Task: estimate the DFT (PBEsol) result for In5P3Sb2 [I-4m2].
Answer: ΔH_f -0.11 eV atom⁻¹